compound & symmetry & method & λ at the reflectance dip [nm] & reflectance at the dip [%] \\
\hline
ClLa$_{2}$N & R$\bar{3}$m, #166 & r²SCAN & 430 & 9 \\
AgMg$_{2}$Y$_{3}$ & P4/mmm, #123 & r²SCAN & 450 & 47 \\
PtRhVZn & P4mm, #99 & r²SCAN & 390 & 55 \\
Au$_{6}$PdPt & P4/mmm, #123 & r²SCAN & 520 & 50 \\
MgRhSi$_{2}$ & Cmcm, #63 & r²SCAN & 620 & 46 \\
Hf$_{4}$S$_{8}$Y & R$\bar{3}$m, #166 & r²SCAN & 690 & 10 \\
Ag2Te2S & C2/m & r²SCAN+rVV10 & 530 & 22 \\
AgAu$_{3}$Ge$_{4}$Sr$_{2}$ & P$\bar{4}$m2, #115 & r²SCAN & 460 & 35 \\
AuP$_{3}$ & Pmmn, #59 & r²SCAN & 740 & 36 \\
CoNiSc$_{2}$ & Fm$\bar{3}$m, #225 & r²SCAN & 420 & 39 \\
BaSbSn & P$\bar{6}$m2, #187 & r²SCAN+rVV10 & 700 & 40 \\
CuRhTiZn & F$\bar{4}$3m, #216 & r²SCAN & 480 & 47 \\
HfNi$_{2}$Sn & P6$_{3}$/mmc, #194 & r²SCAN & 500 & 43 \\
Ag$_{2}$NiPt$_{3}$ & P$\bar{3}$m1, #164 & r²SCAN & 410 & 50 \\
NiS$_{2}$SeY$_{4}$ & P2/m, #10 & r²SCAN & 470 & 28 \\
InNSc$_{2}$ & R$\bar{3}$m, #166 & r²SCAN & 440 & 42 \\
HfIrPtSc & F$\bar{4}$3m, #216 & r²SCAN & 480 & 22 \\
Ga$_{3}$IrRh$_{2}$Ti$_{3}$ & P$\bar{6}$2m, #189 & r²SCAN & 480 & 47 \\
N$_{3}$Sc$_{4}$Zn & P6$_{3}$/mmc, #194 & r²SCAN & 570 & 20 \\
anti-CdI2-type Ag$_{2}$F & - & r²SCAN & 530 & 11 \\
Ag$_{3}$ScZn$_{8}$ & P3m1, #156 & r²SCAN & 440 & 58 \\
BaRh2In2 & I4/mmm & r²SCAN & 600 & 49 \\
In$_{2}$Sc$_{2}$Zn & Amm2, #38 & r²SCAN & 400 & 44 \\
GeLa$_{6}$P$_{2}$Se$_{3}$ & C2/m, #12 & r²SCAN+rVV10 & 610 & 21 \\
LaRhTl & P$\bar{6}$2m, #189 & r²SCAN & 400 & 44 \\
AsC$_{2}$Nb$_{4}$Si & P$\bar{6}$m2, #187 & r²SCAN & 410 & 47 \\
ordered MnGa$_{0.5}$Al$_{0.5}$ & Pmmm, #47 & r²SCAN & 430 & 44 \\
LaPt$_{2}$SbSn & P4/nmm, #129 & r²SCAN & 600 & 46 \\
A15 InNb$_{3}$ & - & r²SCAN & 510 & 53 \\
Bi$_{4}$PdRh$_{3}$Sr$_{2}$ & P$\bar{4}$m2, #115 & r²SCAN+rVV10 & 390 & 30 \\
Al$_{3}$CuRh$_{4}$ & R$\bar{3}$m, #166 & r²SCAN & 540 & 47 \\
AlSc$_{7}$ & Fm$\bar{3}$m, #225 & r²SCAN & 460 & 41 \\